Calculated properties

Q: What does r2SCAN + SOC give for Pd₄TiHf₂As₄ (Pm) (remark: The undoped crystal's own electrons and holes change the coefficient by 10 μV/K or more up to 10²⁰ per cm³ at 300 K, up to 10²¹ at 600 K and up to 10²¹ at 900 K, and the second set's often at heavier doping and lower temperature too. Those values hang on the overlap, and on giving electrons and holes the same relaxation time. r2SCAN can close a real gap. HSE06 gives these bands no gap)?
A: The undoped Seebeck coefficient (300 K) is 4 μV/K, the undoped Seebeck coefficient (600 K) is 21 μV/K and the undoped Seebeck coefficient (900 K) is 29 μV/K.

Q: What does r2SCAN + SOC give for NiScP (Pnma) (remark: The undoped crystal's own electrons and holes change the coefficient by 10 μV/K or more up to 10²⁰ per cm³ at 300 K, up to 10²⁰ at 600 K and up to 10²¹ at 900 K, and the second set's often at heavier doping and lower temperature too. Those values, of which some even have their sign reversed, hang on the overlap, and on giving electrons and holes the same relaxation time. r2SCAN can close a real gap. HSE06 gives these bands no gap)?
A: The undoped Seebeck coefficient (a, 300 K) is -3 μV/K, the undoped Seebeck coefficient (a, 600 K) is -28 μV/K, the undoped Seebeck coefficient (a, 900 K) is -37 μV/K, the undoped Seebeck coefficient (b, 300 K) is -21 μV/K, the undoped Seebeck coefficient (b, 600 K) is -8 μV/K and the undoped Seebeck coefficient (b, 900 K) is -10 μV/K.